Simulation summary

Fe2TaSn (Fm-3m) by DFT-r2SCAN -> electrons per atom (filled shells, Sn 5p) 3.1, band centre from the Fermi level (filled shells, Sn 5p) -4.47 eV
Y3SbP2 (P-3m1) by DFT-r2SCAN -> states at the Fermi level per eV per atom of its element (Y 4d) 0.18, states at the Fermi level per eV per atom of its element (Sb 5s) 0.001, states at the Fermi level per eV per atom of its element (Sb 5p) 0.28, states at the Fermi level per eV per atom of its element (P 3p) 0.055
SrDySi4N7 (P63mc) by DFT-HSE06 (remark: 4f levels left out) -> calculated band gap 4.16 eV
Mg4FeO5 (P-1) by r2SCAN+U -> shear modulus 116 GPa, Young's modulus 283 GPa, Poisson ratio 0.22, density 4.08 g/cm³, hydrostatic bulk modulus 168 GPa, universal anisotropy index 0.10; vs experimental value: Mg0.8Fe0.2O (alloy, rock-salt, Fm-3m): bulk modulus = 158 GPa (300 K, isothermal, second-order Birch-Murnaghan fit, X-ray diffraction)